Calculated properties

r2SCAN run on zinc phosphorus trisulfide (Zn2P2S6) [P-1] finished: unit-cell volume = 221.4 Å³, number of atoms in the cell = 10